With PBE, we obtain for a (100) film of MnAlGe (about 10 Å thick) a density of states within about 0.2 eV of the Fermi level of 0.529 states/eV per atom, a spin polarisation near the Fermi level of -11.61 % and a largest spin moment on one atom of 2.654 μB. In the lab, NaCl (rock salt, Fm-3m) at ambient pressure shows a thermal conductivity of 6.4 W/(m K) (298 K). With PET-OMat-S (machine-learned potential), we obtain for NaCl (at 4 gigapascals) (remark: doubtful) a mean lattice thermal conductivity at 300 K of 9.440 W/(m K) and a mean lattice thermal conductivity at 300 K with a single isotope of each element of 9.638 W/(m K). Calculations on Sn2SiSF6 (P1, #1) with r²SCAN+rVV10 yield a magnetic moment of 0.00 μB per atom. With r2SCAN, we obtain for U3B2N3 (Cmmm, #65) (remark: the crystal is unstable) an energy given off in reacting with ice of 2.95 eV per molecule.